| Crystal | Symmetry | Method | Result |
|---|---|---|---|
| Al2PbO4 | P2_1/m, monoclinic | r²SCAN | electron effective mass 0.90 m_e |
| C2H14CuF8N2O4V2 | P-1, triclinic | r²SCAN+U+rVV10 | effective density of valence states at 300 K 8.7e+20 per cm³; distance to the next valence band of its spin 0.04 eV; distance to the valence top of the other spin 1.47 eV |